Sc5MgAl3 in P63/mcm by r²SCAN -> formation energy -0.36 eV/atom
rhombohedral Ni$_{9}$Ti$_{2}$Zr in R-3m by r²SCAN -> formation energy -0.44 eV/atom